Within r2SCAN, Cu3POSe3 [Cm, no. 8] is found to have a bulk modulus of 52 GPa.
Within r2SCAN + SOC, YPtGe2 [Immm] (remark: The undoped crystal's own electrons and holes change the coefficient by 10 μV/K or more up to 10²¹ per cm³ at 300 K, up to 10²¹ at 600 K and up to 10²¹ at 900 K, and the second set's often at heavier doping and lower temperature too. Those values hang on the overlap, and on giving electrons and holes the same relaxation time. HSE06 gives these bands no gap) is found to have a undoped Seebeck coefficient (300 K) of 3 μV/K, a undoped Seebeck coefficient (600 K) of 5 μV/K and a undoped Seebeck coefficient (900 K) of 8 μV/K.
Within r2SCAN, SrIr4In8 [I4/mmm, no. 139] is found to have a plasma frequency of 4.11 eV, a rms Fermi velocity of 4.81 ×10⁵ m/s, a resistivity times mean free path of 16.2 ×10⁻¹⁶ Ω m², a lowest plasma frequency of 3.31 eV, a highest plasma frequency of 4.46 eV and a resistivity times mean free path along best axis of 14.2 ×10⁻¹⁶ Ω m².
The (10-17) surface of La2OSeF2 [R-3m] (ending in F over O, from the bulk band edges) was studied in r2SCAN, where its surface electron affinity equals 2.31 eV.
Within r2SCAN+rVV10, MgZrSe3 [P21/m, no. 11] (at 300 K) is found to have a frequency below which heat is carried in 100 nm grains (50%) of 54 cm-1 and a frequency below which heat is carried in 100 nm grains (90%) of 132 cm-1.
Ta3W [Cmmm, no. 65] was studied in r2SCAN, where its unscreened plasma energy of free electrons equals 7.46 eV, its least unscreened plasma energy over polarisations equals 7.07 eV, its lowest plasmon equals 23.27 eV, its sunlight absorbed by an opaque piece equals 34 %, its daylight through a 10 nm film equals 27 % and its width of hyperbolic range equals 0.00 eV.
C10H14Cl6S2Sb2 [P21/c, no. 14] was studied in r2SCAN+rVV10, where its electrons per atom (filled shells, Sb 5s) equals 1.9, its band centre from the valence band top (filled shells, Sb 5s) equals -7.26 eV, its electrons per atom (filled shells, Sb 5p) equals 2.0, its electrons per atom (filled shells, C 2p) equals 3.1, its electrons per atom (filled shells, H 1s) equals 0.7 and its band centre from the valence band top (filled shells, H 1s) equals -5.12 eV.
Within HSE06, Cs2NaTlSb2 [Ibam, no. 72] is found to have a calculated band gap of 0.66 eV.
non-crystalline Ta–N (77 at.% Ta and 23 at.% N) was studied in r2SCAN (remark: a learned potential made the glass; some cells are partly ordered; this method failed its lab check), where its total thermal conductivity at 300 K equals 4.34 W/(m K), its electronic thermal conductivity at 300 K equals 3.83 W/(m K) and its vibrational thermal conductivity at 300 K equals 0.50 W/(m K).
Within r2SCAN+U, K2Co3(SO4)3(OH)2·2H2O [Cmc21, no. 36] is found to have an electrons per atom (filled shells, S 3p) of 1.2, a band centre from the valence band top (filled shells, S 3p) of -6.96 eV, an electrons per atom (filled shells, O 2p) of 5.0 and a band centre from the valence band top (filled shells, O 2p) of -3.86 eV.
the MgIn/AlP(001) interface was studied in r2SCAN with HSE06 band edges (remark: this method failed its lab check), where its electron barrier equals 0.61 eV and its hole barrier equals 1.64 eV.
Ti2FeIr2NiAl2 [P-4m2] was studied in MACE-MPA-0 (machine-learned potential), where its lowest optical phonon at the zone centre (negative if imaginary) equals 103.4 cm⁻¹.